Calculated properties

According to r2SCAN, Se<sub>S</sub> (q = 0) in Rb<sub>2</sub>PdSSe (space group #36) (supercell of 30 atoms) has a mean outward shift of the defect site's first shell of neighbours of 0.046 Å and a largest shift of a host atom of 0.140 Å.
According to r2SCAN, a neutral N-on-C antisite in Ti2TaC2N (space group P-3m1) (24-atom cell) has a mean outward shift of the defect site's first shell of neighbours of 0.019 Å and a largest shift of a host atom of 0.022 Å.
According to r2SCAN, a neutral Fe vacancy in Mn3FeSi4 (space group R3) (32-atom cell) has a mean outward shift of the defect site's first shell of neighbours of -0.038 Å and a largest shift of a host atom of 0.191 Å.
According to r2SCAN, V<sub>Al</sub> (q = 0) in hafnium tantalum aluminum carbide (Hf<sub>2</sub>TaAlC<sub>3</sub>) (space group #160) (supercell of 28 atoms) has a mean outward shift of the defect site's first shell of neighbours of 0.090 Å and a largest shift of a host atom of 0.130 Å.
At the HSE06 level, a neutral S vacancy (site 5 of 5) in CdZn5S5Se (space group Cm) (36-atom cell) shows a mean outward shift of the defect site's first shell of neighbours of -0.101 Å and a largest shift of a host atom of 0.766 Å.
At the r2SCAN level, V<sub>Zr</sub> (q = 0) (site 3 of 3) in ordered Hf<sub>0.25</sub>Zr<sub>0.75</sub>O<sub>2</sub> (space group #8) (supercell of 36 atoms) shows a mean outward shift of the defect site's first shell of neighbours of 0.217 Å and a largest shift of a host atom of 0.451 Å.
According to r2SCAN, As<sub>Bi</sub> (q = 0) in titanium bismuth arsenide (Ti<sub>6</sub>Bi<sub>2</sub>As) (space group #157) (supercell of 27 atoms) has a mean outward shift of the defect site's first shell of neighbours of -0.156 Å and a largest shift of a host atom of 0.186 Å.
At the r2SCAN level, Mo<sub>Hf</sub> (q = 0) in hafnium molybdenum antimonide (HfMoSb<sub>4</sub>) (space group #8) (supercell of 48 atoms) shows a mean outward shift of the defect site's first shell of neighbours of -0.076 Å and a largest shift of a host atom of 0.109 Å.
At the r2SCAN level, As<sub>P</sub> (q = 0) (site 1 of 3) in Al<sub>6</sub>P<sub>3</sub>As<sub>2</sub>Sb (space group #8) (supercell of 36 atoms) shows a mean outward shift of the defect site's first shell of neighbours of 0.059 Å and a largest shift of a host atom of 0.062 Å.
According to PBEsol, V<sub>Se</sub> (q = 0) in Cd<sub>2</sub>HgSeTe<sub>2</sub> (space group #5) (supercell of 24 atoms) has a mean outward shift of the defect site's first shell of neighbours of 0.350 Å and a largest shift of a host atom of 0.711 Å.
According to r2SCAN, V<sub>Ni</sub> (q = 0) (site 2 of 2) in CrRhNi<sub>2</sub> intermetallic (space group #22) (supercell of 32 atoms) (remark: doubtful) has a mean outward shift of the defect site's first shell of neighbours of -0.016 Å and a largest shift of a host atom of 0.045 Å.
According to PBEsol, V<sub>Cr</sub> (q = 0) in chromium tin selenide (Cr<sub>4</sub>SnSe<sub>8</sub>) (space group #216) (supercell of 26 atoms) has a mean outward shift of the defect site's first shell of neighbours of 0.101 Å and a largest shift of a host atom of 0.286 Å.